PbCPH₆Br₃ (space group Pm) was studied in r2SCAN shifted to the HSE06 gap with spin–orbit coupling, where its computed absorption onset energy minus bandgap equals 0.09 eV, its photon energy hν at the 10 per micron onset of direct absorption equals 2.62 eV, its direct optical absorption coefficient α at λ = 589 nm equals 2.7 per μm and its theoretical maximum power conversion efficiency of a 0.5 μm thick solar cell from direct absorption equals 28.0 %. The (110) surface of MnTi2O4 (space group I41/a) (ending in O over Ti2O2, from the bulk band edges) was studied in HSE06, where its conduction band minimum below the vacuum level equals 2.6 eV. Rb2TcI4Br2 (space group C2/m) was studied in r2SCAN+rVV10, where its energy above the convex hull equals 2 meV per atom, its cohesive energy equals 2.96 eV/atom, its mass per unit volume equals 4.70 g/cm3 and its ΔHf (incl. SOC) equals -1.048 eV/atom. Within r2SCAN, corundum-type indium sesquioxide (space group R3̄c) is found to have a specific heat c at T = 300 K of 0.363 J/(g K). Within r2SCAN, Ag3PdF7 (space group Cm) is found to have an Ag phonon band center of 88 cm-1, a Pd phonon band center of 261 cm-1 and a F phonon band center of 270 cm-1. NiTi₂Te₅ (space group P6₃/mmc) was studied in r2SCAN+rVV10 (remark: the magnetic order is undecided), where its maximum local moment m_max equals 0.55 Bohr magnetons, its saturation magnetisation μ_0M_s equals 0.00 T, its magnitude of the spin polarization at the Fermi level equals 0.00 % and its FM stabilisation energy against the most favourable competing order equals -1 meV per magnetic atom. Within r2SCAN, a Ga_Au center in LaAu₂ZnAl₂ (space group C2/m) (1/8 substitution) is found to have a lattice parameter a of 7.604 angstrom, a lattice parameter b of 4.385 angstrom, a c of 7.208 angstrom and a change in average atomic volume of -0.564 %. Within HSE06, Mg₃MoN₄ (space group Pmn2₁) is found to have a κL along the highest-κL direction (BTE, HSE06, 300 K) of 41.68 W/m·K.